orthorhombic Ce3HfO7 (space group No. 63) by r²SCAN+U => computed VBM–CBM gap 0.00 eV
triclinic C26H24CoN10O4S4 (space group No. 2) by HSE06 => computed VBM–CBM gap 2.14 eV
(110)-oriented tetragonal Sc4NiCu3 surface (space group No. 123), slab thickness = 4.5 Å by HSE06 => computed VBM–CBM gap 0.00 eV
monoclinic Sb2AsS2 (space group No. 12), (100) in-plane biaxial strain of +3% by rVV10 => computed VBM–CBM gap 0.30 eV
hexagonal molybdenum(IV) selenide (MoSe2) (space group No. 187), 4 GPa by rev-vdW-DF2 => computed VBM–CBM gap 0.64 eV [experiment: MoSe2 (P63/mmc): band gap 1.1 eV (n-type)]
monoclinic RbVBP2O8(OH) (space group No. 14) by HSE06 => computed VBM–CBM gap 3.28 eV
triclinic Cs2CdPbO4 (space group No. 2) by B3PW91 => computed VBM–CBM gap 2.61 eV
monoclinic MgInAlSe2S2 (space group No. 5) by HSE06 => computed VBM–CBM gap 3.05 eV
cubic ZnAg3 (space group No. 221) by rev-vdW-DF2 => computed VBM–CBM gap 0.00 eV
monoclinic BiSnSe (space group No. 8) by HSE06 => computed VBM–CBM gap 0.00 eV
monoclinic Bi3As5Se12 (space group No. 6) by HSE06 => computed VBM–CBM gap 1.12 eV
cubic FeNiRuGe (space group No. 216) by HSE06 => computed VBM–CBM gap 0.00 eV